At the DFT-PBEsol level, K2HfF4Br2 (space group C2/m) (remark: doubtful: two programs disagree under PBEsol) shows a hole mass (harmonic mean over directions) of 7.989 m_e.
At the r2SCAN+D3(BJ) level, urea phase IV (CH$_4$N$_2$O) (at p = 0.5 GPa) shows a hole mass (harmonic mean over directions) of 3.903 m_e.
At the DFT-HSE06 level, AuCd$_2$AlS$_4$ (space group No. 121) (remark: doubtful) shows a hole mass (harmonic mean over directions) of 0.889 m_e.
According to sX-LDA, K$_5$CuAs$_2$ (space group No. 166) (remark: doubtful) has a hole mass (harmonic mean over directions) of 1.356 m_e.
At the DFT-PBEsol level, PbCd4S3Se2 (space group Imm2) shows a hole mass (harmonic mean over directions) of 1.410 m_e.
At the HSE06+D3(BJ) level, MgThIBr$_5$ (space group No. 8) shows a hole mass (harmonic mean over directions) of 1.757 m_e, a shear modulus (Hill average) of 5.87 GPa, a Young's modulus (Hill average) of 15.34 GPa, a highest zone-centre vibration of the computed cell of 300.6 cm⁻¹, an energy of mixing from MgThI6 and MgThBr6 in the P-31m structure of 3.995 meV/atom and a Poisson's ratio (Hill average) of 0.308.
According to DFT (LDA), calcium arsenide (Ca$_3$As$_2$) (space group No. 194) has a hole mass (harmonic mean over directions) of 1.421 m_e and a median energy of the optical transitions of 3.590 eV.
According to rMS-RPBEl, CaAgTeI (space group No. 166) has a hole mass (harmonic mean over directions) of 0.549 m_e.
At the vdW-DF-cx level, BaCu$_2$GeS$_3$Se (space group No. 1) shows a hole mass (harmonic mean over directions) of 0.863 m_e.
According to DFT-PBEsol, ZrSi$_2$C$_3$ (space group No. 119) (remark: doubtful: the gap is so narrow that the bands may be inverted) has a hole mass (harmonic mean over directions) of 0.910 m_e.
At the DFT-PBEsol level, LaNaOTe (space group No. 129) (remark: doubtful) shows a hole mass (harmonic mean over directions) of 0.610 m_e.
At the GLLB-SC level, ScInGaAlAs4 (space group Pm) shows a hole mass (harmonic mean over directions) of 0.181 m_e.